## 1T-stannic selenide (P-3m1, trigonal)
rVV10 results
remark: without LO-TO splitting
highest phonon wavenumber at q = 0 (without LO–TO splitting): 221 cm-1

## Zn3CdSe4 (P-43m, cubic)
r2SCAN results
K_0: 61 GPa

## Im-3m Li(110) on P63/mmc Dy(10-10), fit 4
r2SCAN+rVV10 results
work of interfacial separation: 1.35 J/m2
minimum atom–atom distance between film and substrate: 3.03 Å
ΔΦ (Li relative to Dy): -0.252 eV

## ScAu3O6 (C2/m, monoclinic)
r2SCAN results
formation energy: -1.09 eV/atom

## orthorhombic FeMnP
r2SCAN results
formation energy: -0.50 eV/atom

## Rb4BeAsP (R3m)
HSE06 results
formation energy: -0.42 eV/atom

## CaRuO4 (P-1)
r2SCAN results
vibrational Helmholtz free energy at 50 K: 66 meV per atom
vibrational Helmholtz free energy at 100 K: 65 meV per atom
vibrational Helmholtz free energy at 200 K: 55 meV per atom
vibrational Helmholtz free energy at 298 K: 37 meV per atom
vibrational Helmholtz free energy at 600 K: -53 meV per atom
vibrational Helmholtz free energy at 1000 K: -227 meV per atom

## Ir12PtNi (P-1, triclinic)
HSE06 results
mean atomic volume: 13.9 A^3/atom

## NpBi3Tl3S8 (R-3m, rhombohedral)
r2SCAN+rVV10 results
formation energy: -0.76 eV/atom

## hexagonal hafnium diboride, at a temperature of 300 K
r2SCAN results
third-order force as a percentage of the second-order force for classical thermal displacements: 10
4ph percentage of the scattering rate of heat-carrying modes: 2
tunnelling contribution as a percentage of thermal conductivity: 0.00

## SnBeLi2 (F-43m, cubic)
PBEsol results
density of electronic states g(E) within roughly 0.2 eV on either side of the Fermi level: 0.029 states/eV per atom
Voigt–Reuss–Hill shear modulus: 45.58 GPa
Young's modulus E in the Hill approximation: 106.4 GPa
elastic stiffness c11: 92.93 GPa
elastic stiffness c12: 33.57 GPa
elastic stiffness c44: 60.77 GPa

## Zn2Lu (Imma, orthorhombic)
r2SCAN results
K_0: 82 GPa

## AlIn3Sb4 (P2/m, monoclinic), strained +2.4% in shear between [100] and [010]
OFR2 results
density of electronic states g(E) within roughly 0.2 eV on either side of the Fermi level: 0.607 states/eV per atom

## NpCu2CeO2S2 (P4mm, tetragonal)
r2SCAN results
energy above the hull (EAH): 71 meV per atom
crystal binding energy relative to isolated atoms: 5.60 eV/atom
mass density: 7.70 g/cm3
ΔE_f with SOC: -2.109 eV/atom

## AuFrH3 (I4/mmm, tetragonal)
HSE06 results
computed bandgap: 3.77 eV

## Al7AuCa2 (P-4m2, tetragonal)
r2SCAN results
Fermi-level density of states: 0.20 per eV per atom